Computed values

formula; case; functional; mean screening shift of the Zr 3d5/2 core level [eV]
o-Zr3N4; element: Zr; r²SCAN; 1.32